DFT results

Within PET-OMat, harmonic, at constant volume, on a structure that the potential relaxed and DFT didn't, monoclinic YRu$_{3}$P$_{4}$ (P2$_{1}$/m) is found to have a harmonic heat capacity at 298 K by a learned potential of 175.2 J/(mol K).

Within PET-MAD, harmonic, at constant volume, on a structure that the potential relaxed and DFT didn't, hexagonal Ge$_{2}$MoN$_{4}$ (P6$_{3}$/mmc) is found to have a harmonic heat capacity at 298 K by a learned potential of 116.9 J/(mol K).

triclinic BNSO$_{3}$F$_{4}$ (P$\bar{1}$) was studied in a learned potential, harmonic, at constant volume, on a structure that the potential relaxed and DFT didn't, where its harmonic heat capacity at 298 K by a learned potential equals 178 J/(mol K).

rhombohedral MgGa$_{2}$Se$_{2}$S$_{2}$ (R$\bar{3}$m) was studied in a learned potential, harmonic, at constant volume, on a structure that the potential relaxed and DFT didn't, where its harmonic heat capacity at 298 K by a learned potential equals 158.9 J/(mol K).

Within a learned potential, harmonic, at constant volume, on a structure that the potential relaxed and DFT didn't, orthorhombic ScGa$_{3}$O$_{6}$ (Pna2$_{1}$) is found to have a harmonic heat capacity at 298 K by a learned potential of 182 J/(mol K).

La2Zn3P4 (P21/m) was studied in PET-MAD, harmonic, at constant volume, on a structure that the potential relaxed and DFT didn't, where its harmonic heat capacity at 298 K by a learned potential equals 208.8 J/(mol K).

triclinic In$_{2}$Hf$_{2}$(Se$_{2}$)(P$_{2}$Se$_{6}$)Se$_{4}$ (P$\bar{1}$) was studied in PET-MAD, harmonic, at constant volume, on a structure that the potential relaxed and DFT didn't, where its harmonic heat capacity at 298 K by a learned potential equals 423 J/(mol K).

Within a learned potential, harmonic, at constant volume, without any electrons' part, on a structure that the potential relaxed and DFT didn't, rhombohedral KNa$_{11}$Al$_{4}$F$_{24}$ (R3) is found to have a harmonic heat capacity at 298 K by a learned potential of 828 J/(mol K).

Within PET-OMat, harmonic, at constant volume, on a structure that the potential relaxed and DFT didn't, monoclinic ErYO$_{2}$(SeO$_{4}$) (Cc) is found to have a harmonic heat capacity at 298 K by a learned potential of 173.7 J/(mol K).

triclinic Y$_{2}$SbO$_{5}$ (P$\bar{1}$) was studied in PET-MAD, harmonic, at constant volume, on a structure that the potential relaxed and DFT didn't, where its harmonic heat capacity at 298 K by a learned potential equals 157.6 J/(mol K).

Within a learned potential, harmonic, at constant volume, without any electrons' part, on a structure that the potential relaxed and DFT didn't, orthorhombic Ca$_{8}$PbCu$_{7}$F$_{32}$ (Cmmm) (element: Pb) is found to have a harmonic heat capacity at 298 K by a learned potential of 1027 J/(mol K).

HfGeMoN4 (C2221) was studied in a learned potential, harmonic, at constant volume, without any electrons' part, on a structure that the potential relaxed and DFT didn't, where its harmonic heat capacity at 298 K by a learned potential equals 124.6 J/(mol K).

triclinic Sc$_{3}$Se$_{5}$ (P$\bar{1}$) was studied in PET-MAD, harmonic, at constant volume, on a structure that the potential relaxed and DFT didn't, where its harmonic heat capacity at 298 K by a learned potential equals 188.8 J/(mol K).

Within PET-MAD, harmonic, at constant volume, on a structure that the potential relaxed and DFT didn't, monoclinic Ca$_{3}$HfO$_{5}$ (P2$_{1}$/c) is found to have a harmonic heat capacity at 298 K by a learned potential of 181.8 J/(mol K).

rhombohedral Na$_{3}$AlF$_{6}$ (R3) was studied in a learned potential, harmonic, at constant volume, without any electrons' part, on a structure that the potential relaxed and DFT didn't, where its harmonic heat capacity at 298 K by a learned potential equals 206 J/(mol K). As measured, Na3AlF6 (cryolite, P21/c) has a heat capacity of 215.9 J/(mol K) (298 K).

Ti3Al (P63/mmc) was studied in PET-OMat, harmonic, at constant volume, on a structure that the potential relaxed and DFT didn't, where its harmonic heat capacity at 298 K by a learned potential equals 90.8 J/(mol K).

LuIrO4 (Pnnm) was studied in PET-OMat, harmonic, at constant volume, on a structure that the potential relaxed and DFT didn't, where its harmonic heat capacity at 298 K by a learned potential equals 116.4 J/(mol K).

monoclinic Mg$_{3}$Sb$_{2}$As$_{4}$ (Cm) was studied in PET-MAD, harmonic, at constant volume, on a structure that the potential relaxed and DFT didn't, where its harmonic heat capacity at 298 K by a learned potential equals 211.5 J/(mol K).

rhombohedral TlLaO$_{3}$ (R$\bar{3}$) was studied in a learned potential, harmonic, at constant volume, without any electrons' part, on a structure that the potential relaxed and DFT didn't, where its harmonic heat capacity at 298 K by a learned potential equals 107.0 J/(mol K).

monoclinic Hf$_{16}$Nb$_{17}$Ge$_{15}$ (Cm) was studied in a learned potential, harmonic, at constant volume, without any electrons' part, on a structure that the potential relaxed and DFT didn't, where its harmonic heat capacity at 298 K by a learned potential equals 1123 J/(mol K).

InTe2 (Pmma) was studied in PET-MAD, harmonic, at constant volume, on a structure that the potential relaxed and DFT didn't, where its harmonic heat capacity at 298 K by a learned potential equals 72.9 J/(mol K).

rhombohedral NbAl$_{2}$C$_{3}$ (R$\bar{3}$m) was studied in PET-MAD, harmonic, at constant volume, on a structure that the potential relaxed and DFT didn't, where its harmonic heat capacity at 298 K by a learned potential equals 100.8 J/(mol K).

Within PET-OMat, harmonic, at constant volume, on a structure that the potential relaxed and DFT didn't, orthorhombic TbTiVN$_{4}$ (Pna2$_{1}$) is found to have a harmonic heat capacity at 298 K by a learned potential of 127.4 J/(mol K).

monoclinic TeS$_{2}$O$_{8}$ (C2) was studied in a learned potential, harmonic, at constant volume, without any electrons' part, on a structure that the potential relaxed and DFT didn't, where its harmonic heat capacity at 298 K by a learned potential equals 176 J/(mol K).